First-principles data

Compound & Symmetry & Method & Result \\
\hline
BaSrIn$_{2}$ & R3m, rhombohedral & WC & second-order elastic constant C$_{13}$ 15.07 GPa; second-order elastic constant C$_{33}$ 23.59 GPa; second-order elastic constant C$_{44}$ 18.52 GPa; VRH Poisson's ratio 0.274; speed of sound (longitudinal, polycrystalline) 2.733 km s⁻¹; transverse wave speed c$_{T}$ in a polycrystalline solid 1.524 km s⁻¹ \\
AgCu$_{2}$Al & I4/mmm, tetragonal & GGA-PBEsol & second-order elastic constant C$_{13}$ 127.5 GPa; second-order elastic constant C$_{33}$ 170.1 GPa; second-order elastic constant C$_{44}$ 71.57 GPa; directionally averaged bare plasma frequency 8.440 eV; in-plane Drude plasma frequency 8.715 eV; Drude plasma energy ħω_p along the c axis 7.863 eV \\
CuPd & P-6m2, hexagonal & r²SCAN & second-order elastic constant C$_{13}$ 121.9 GPa; second-order elastic constant C$_{33}$ 285.6 GPa; second-order elastic constant C$_{44}$ 43.91 GPa; VRH Poisson's ratio 0.355; speed of sound (longitudinal, polycrystalline) 4.848 km s⁻¹; transverse wave speed c$_{T}$ in a polycrystalline solid 2.301 km s⁻¹ \\
LaMn$_{2}$GeSi & I4mm, tetragonal & GGA-PBEsol & second-order elastic constant C$_{13}$ 82.93 GPa; second-order elastic constant C$_{33}$ 151.7 GPa; second-order elastic constant C$_{44}$ 87.64 GPa; maximum local spin moment 1.878 μ_B; VRH Poisson's ratio 0.263; speed of sound (longitudinal, polycrystalline) 5.426 km s⁻¹ \\
Ti2Cd & P63/mmc & HSE & second-order elastic constant C$_{13}$ 39.24 GPa; second-order elastic constant C$_{33}$ 229.6 GPa; second-order elastic constant C$_{44}$ 37.18 GPa; maximum local spin moment 1.372 μ_B; VRH Poisson's ratio 0.303; speed of sound (longitudinal, polycrystalline) 5.136 km s⁻¹ \\
Ba3Mg3Sb2AsH3 & R3 & GGA-PBEsol & second-order elastic constant C$_{13}$ 21.91 GPa; second-order elastic constant C$_{33}$ 35.10 GPa; second-order elastic constant C$_{44}$ 32.31 GPa; VRH Poisson's ratio 0.214; speed of sound (longitudinal, polycrystalline) 3.894 km s⁻¹; transverse wave speed c$_{T}$ in a polycrystalline solid 2.350 km s⁻¹ \\
Co1 Cs1 H6 Zn1 & #149 & LDA & second-order elastic constant C$_{13}$ 19.18 GPa; second-order elastic constant C$_{33}$ 76.61 GPa; second-order elastic constant C$_{44}$ 8.16 GPa; VRH Poisson's ratio 0.331; speed of sound (longitudinal, polycrystalline) 3.961 km s⁻¹; transverse wave speed c$_{T}$ in a polycrystalline solid 1.992 km s⁻¹ \\
SrCa$_{2}$O$_{3}$ & P-3m1, trigonal & GGA-PBEsol & second-order elastic constant C$_{13}$ 61.92 GPa; second-order elastic constant C$_{33}$ 200.1 GPa; second-order elastic constant C$_{44}$ 74.91 GPa; VRH Poisson's ratio 0.229; speed of sound (longitudinal, polycrystalline) 7.031 km s⁻¹; transverse wave speed c$_{T}$ in a polycrystalline solid 4.171 km s⁻¹ \\